DFT results

TiSnO4 in I-4m2 by DFT-HSE06 => cell volume (12 atoms) 150.5 Å³
Ba3Ca3Sb4 in Pmc21 by DFT-r2SCAN => cell volume 777.4 Å³, number of formula units Z 2, volume per atom 38.87 Å³
Ca4O3 in P-43m by PET-OMat-S+D3(BJ) (machine-learned potential) => cell volume (Z = 1) 146.6 Å³
spinel cadmium ferrite by r2SCAN+U => cell volume 665.8 Å³, number of atoms in the cell 56
Zr3WO8 in P1 by PET-OMat-S (machine-learned potential) => cell volume (Z = 1) 143.5 Å³
Ge5Se2Te3 in R-3m by DFT-PBEsol => cell volume (hexagonal axes) 719.1 Å³, number of formula units Z 3
tin monoxide (SnO) in Pnma by rev-vdW-DF2 => cell volume (Z = 4) 153.5 Å³
SrMgPt2Ga in I-4m2 by DFT-r2SCAN => cell volume 205.6 Å³, number of formula units Z 2
BaTiPb2O6 in P4mm by DFT-r2SCAN => cell volume (10 atoms) 147.2 Å³, volume per atom 14.72 Å³
ordered Mg0.25Cd0.75Se in C2/m by optPBE-vdW => cell volume (16 atoms) 374.7 Å³
KRhTe2 in P-3m1 by OFR2 => cell volume (Z = 1) 109.9 Å³, volume per atom 27.47 Å³
Mg2Ge2PBi3 in C2 by r2SCAN+rVV10 => cell volume 485.0 Å³, number of atoms in the cell 16, volume per atom 30.31 Å³
FeNiPd7 in Fmm2 by DFT-r2SCAN => cell volume (Z = 4) 512.8 Å³
lanthanum fluorosulfide (LaSF) in P63/mmc by DFT-PBEsol => cell volume (Z = 2) 113.6 Å³
Al5As3O3 in Pmm2 by SCAN => cell volume 209.9 Å³, number of atoms in the cell 11
zeta′-Au5Sn by MACE-MPA-0 (machine-learned potential) => cell volume (hexagonal axes, Z = 3) 342.2 Å³, volume per atom 19.01 Å³
Sc2Pd3In2 in R-3m by DFT-r2SCAN => cell volume (hexagonal axes, 21 atoms) 402.6 Å³
LuMo(PO4)3 in P21/c by DFT-r2SCAN => cell volume (Z = 4) 956.8 Å³
RbAu3Se2 in P-3m1 by SG4 => cell volume 168.9 Å³, number of atoms in the cell 6, volume per atom 28.16 Å³
β-gallium nitride by PET-OMat-S (machine-learned potential) => cell volume 94.06 Å³, number of formula units Z 4, volume per atom 11.76 Å³
Na2AgAuS2 in P-6m2 by DFT-HSE06 => cell volume 125.7 Å³, number of atoms in the cell 6
InF3 in R-3c by CHGNet 0.3.0 (machine-learned potential) => cell volume (hexagonal axes, 24 atoms) 364.0 Å³
Ga4Al2P4SbAs in Cmmm by r2SCAN-L => cell volume 437.4 Å³, number of atoms in the cell 24
Hf2BiS in P-6m2 by DFT-r2SCAN => cell volume (4 atoms) 82.48 Å³